Computed values

* Au$_{4}$Sn in I$\bar{4}$2m, No. 121: DFT-PBEsol unit cell volume (10 atoms) 210.9 Å³
* WSeS in P$\bar{3}$m1, No. 164: vdW-DF3-opt2 volume of the conventional unit cell (6 atoms) 114.8 Å³, volume per atom 19.14 Å³
* TaMo$_{3}$C$_{2}$N$_{2}$ in P3m1, No. 156: PET-OMAD-S (machine-learned potential) cell volume 82.10 Å³, number of formula units Z 1, volume per atom 10.26 Å³
* ilmenite NaNbO$_{3}$: DFT-PBE unit-cell volume (hexagonal axes) 398.0 Å³, number of atoms in the cell 30
* LaPtSbO$_{6}$ in P$\bar{3}$1m, No. 162: DFT (r2SCAN) conventional cell volume 254.6 Å³, number of atoms in the cell 18, volume per atom 14.15 Å³
* Rb$_{2}$Te$_{5}$ in C2/m, No. 12: PET-OMat-S (machine-learned potential) unit cell volume (Z = 2) 582.7 Å³
* C$_{12}$H$_{12}$O$_{4}$ in P$\bar{1}$, No. 2: r2SCAN+rVV10 cell volume V (56 atoms) 494.5 Å³
* Ge5Si3 in Pmm2: DFT-PBEsol volume of the conventional unit cell (8 atoms) 174.5 Å³